Calculated properties

HSE06 hybrid DFT run on niobium oxide NbO in Pm-3m, No. 221, Ba substituting for Nb (Ba_Nb), 1 of 12 replaced finished: density of states within about 0.4 eV of the Fermi energy = 0.223 states/eV per atom
r2SCAN meta-GGA run on LiGaCl3 in Pnma finished: max. polar LO freq. = 367 cm-1